Calculated properties

crystal; space group; functional; remark; result
In5NSb4; R3m; PW91; -; cell volume V (hexagonal axes, 30 atoms) 981.2 Å³
VF3; C2/c; r2SCAN+U; -; "conventional cell volume (16 atoms) 200.8 Å³; volume per atom 12.55 Å³"
Y2Co2Al; Immm; r2SCAN; -; unit cell volume (Z = 2) 191.2 Å³
KAgPtCl6; R3; r2SCAN+rVV10; -; "volume of the conventional unit cell (hexagonal axes) 637.2 Å³; number of atoms in the cell 27"
KZnInH6; P-6m2; MACE-MPA-0 (machine-learned potential); -; "unit cell volume 143.5 Å³; number of atoms in the cell 9; volume per atom 15.94 Å³"
In2Pd3Ge; R-3m; PBE; -; "cell volume (hexagonal axes, 18 atoms) 324.8 Å³; volume per atom 18.04 Å³"
DyFe3Ge2; P6/mmm; PBE; -; "conventional cell volume (6 atoms) 91.26 Å³; volume per atom 15.21 Å³"
SnGe5Se5Te; P3m1; r2SCAN; -; "unit cell volume 301.0 Å³; number of formula units Z 1"
CdHg5Te6; P3m1; HSE06; -; "cell volume (12 atoms) 423.1 Å³; volume per atom 35.26 Å³"
SiS2-type BeCl2; -; B3LYP; it relaxed far from the starting structure; "cell volume 782.3 Å³; number of formula units Z 4"
BaPdAgIn; R3m; WC; -; cell volume (hexagonal axes, 12 atoms) 319.4 Å³
CaFe2Si2B; P4/mmm; r2SCAN; -; conventional cell volume (6 atoms) 82.56 Å³
ZrV2Mo; Immm; r2SCAN; -; "conventional cell volume (Z = 2) 133.7 Å³; volume per atom 16.71 Å³"
AlNi2Cu5; C2/m; PBEsol; -; "volume of the unit cell 181.2 Å³; number of atoms in the cell 16; volume per atom 11.32 Å³"
chalcopyrite CdSiAs2; -; HSE06; -; unit cell volume (16 atoms) 383.8 Å³
NaGe3SbTe5; Cm; r2SCAN+rVV10; -; "unit cell volume 573.0 Å³; number of atoms in the cell 20; volume per atom 28.65 Å³"
Cd5STe3Se; Cm; r2SCAN; -; "unit cell volume 514.2 Å³; number of formula units Z 2; volume per atom 25.71 Å³"
SICl; P1; SevenNet-l3i5+D3(BJ) (machine-learned potential); -; "unit-cell volume (Z = 2) 200.2 Å³; volume per atom 33.36 Å³"
Zr6MnBi2; P-62m; r2SCAN; -; volume of the unit cell (Z = 1) 204.1 Å³
DyAl3C3; P-6m2; r2SCAN+rVV10; -; "cell volume V 86.59 Å³; number of formula units Z 1; volume per atom 12.37 Å³"
HoBi2O4Cl; P4/mmm; r2SCAN; -; "unit cell volume (8 atoms) 133.7 Å³; volume per atom 16.71 Å³"
Nb2Se3; C2/m; r2SCAN; -; "unit cell volume 415.4 Å³; number of formula units Z 4"
Si3P4; P63/m; PET-OMat-S (machine-learned potential); -; "unit-cell volume 304.9 Å³; number of formula units Z 2; volume per atom 21.78 Å³"
BaAl2Hf2O8; P-3; SevenNet-l3i5 (machine-learned potential); -; "conventional cell volume (Z = 1) 235.8 Å³; volume per atom 18.14 Å³"
TaRuSi; Ima2; PBEsol; -; "volume of the conventional unit cell 519.0 Å³; number of atoms in the cell 36"
BaTeO3; P21/m; PBEsol; -; "volume of the unit cell 181.3 Å³; number of formula units Z 2"
Mn2SiTe4; P-4m2; r2SCAN+rVV10; -; unit cell volume (7 atoms) 207.2 Å³
In2O3; R3m; TM; -; cell volume V (hexagonal axes, Z = 3) 203.9 Å³
Hf3Ti2SSe9; P3m1; r2SCAN+rVV10+SOC; -; unit-cell volume (15 atoms) 355.4 Å³
Ba2Ca2P2S; I4/mmm; r2SCAN+rVV10; -; unit cell volume (14 atoms) 432.0 Å³
Er2Ni2Sn; P4/mbm; r2SCAN; -; conventional cell volume (Z = 2) 189.7 Å³
HfCd3; I4/mmm; PBEsol; -; "volume of the unit cell 162.9 Å³; number of formula units Z 2"